Simulation summary

monoclinic RhPtPd4 in C2/m, (001) face, 4.2 Å film / PBEsol+DMFT / γ 47.856 mJ/(mol K²)
Y3Pt2NiGa3 in P-62m / PBEsol+DMFT / γ 16.317 mJ/(mol K²)
hexagonal BaNi3Li2 in P6/mmm, on the lattice of BaNi3Zn2 / PBEsol+DMFT / γ 9.030 mJ/(mol K²)
tetragonal V8Hg in I4/mmm / PBEsol+DMFT / γ 32.238 mJ/(mol K²)
monoclinic NbPt2Se4Te2 in C2/m / PBEsol+DMFT / γ 32.391 mJ/(mol K²)
tetragonal Zr2NbSi2 in P4/mbm, -3.6% uniaxial strain along [110] / PBEsol+DMFT / γ 4.950 mJ/(mol K²)
orthorhombic CrRh5 in Cmmm, (010) face, 11.2 Å film / PBEsol+DMFT / γ 40.104 mJ/(mol K²)
triclinic Ir2Cu2S5O in P1 / PBEsol+DMFT / γ 5.25 mJ/(mol K²)
RhCo2Pt, (100) film, about 7 Å thick / PBEsol+DMFT / γ 72.96 mJ/(mol K²)
hexagonal FePb in P6/mmm / PBEsol+DMFT / γ 90.08 mJ/(mol K²)
rhombohedral BaSrRhGe in R3m, -3% biaxial strain in the (0001) plane / PBEsol+DMFT / γ 12.708 mJ/(mol K²)
tetragonal MgVCo2 in P4/mmm, (110) face, 4.0 Å film / PBEsol+DMFT / γ 20.544 mJ/(mol K²)
tetragonal Re2IrNi3Ga2 in P-4m2 / PBEsol+DMFT / γ 16.968 mJ/(mol K²)
Mo2RhCu in P4/mmm, on the lattice of Mo2RhPt / PBEsol+DMFT / γ 13.772 mJ/(mol K²)
trigonal TiSnS2Te2 in P3m1, on the lattice of ZrSnS2Te2 / PBEsol+DMFT / γ 3.324 mJ/(mol K²)
WCrFeAl in F-43m / PBEsol+DMFT / γ 17.364 mJ/(mol K²)
cubic TiTaNbRh in F-43m / PBEsol+DMFT / γ 10.508 mJ/(mol K²)
hexagonal Zr2FeIn3 in P63/mmc, on the lattice of Zr2FeAl3 / PBEsol+DMFT / γ 22.230 mJ/(mol K²)
tetragonal Ti2CoZn in P4/mmm, (110) face, 4.2 Å film / PBEsol+DMFT / γ 17.184 mJ/(mol K²)
rhombohedral Ti2VMo2 in R-3m / PBEsol+DMFT / γ 20.645 mJ/(mol K²)
tetragonal ZrCoBC in P4/nmm, (100) face, 5.0 Å film / PBEsol+DMFT / γ 10.112 mJ/(mol K²)
trigonal CoCu2Al3 in P3m1, (11-20) face, 6.8 Å film / PBEsol+DMFT / γ 21.246 mJ/(mol K²)
Nb2W7 in P-3m1 / PBEsol+DMFT / γ 7.821 mJ/(mol K²)
tetragonal RuCu3Al5 in I-4m2, -2.4% uniaxial strain along [100] / PBEsol+DMFT / γ 11.808 mJ/(mol K²)
rhombohedral Ca2Rh3Mg in R-3m / PBEsol+DMFT / γ 8.400 mJ/(mol K²)
trigonal Fe2In3 in P-3m1, -1% biaxial strain in the (0001) plane / PBEsol+DMFT / γ 112.85 mJ/(mol K²)
rhombohedral Ru3Rh3Co in R3m, (11-20) face, 4.0 Å film / PBEsol+DMFT / γ 73.08 mJ/(mol K²)
orthorhombic FeAlSi2 in Cmcm / PBEsol+DMFT / γ 4.524 mJ/(mol K²)
tetragonal SrTiPt in P4/nmm, on the lattice of SrHfPt / PBEsol+DMFT / γ 8.211 mJ/(mol K²)
Pd3Au3In2 in Pmmm, -1% uniaxial strain along [001] / PBEsol+DMFT / γ 5.720 mJ/(mol K²)
rhombohedral NiH3 in R-3c / PBEsol+DMFT / γ 1.588 mJ/(mol K²)
TiAl3-type VPd3, +4.5% shear strain between [100] and [001] / PBEsol+DMFT / γ 15.716 mJ/(mol K²)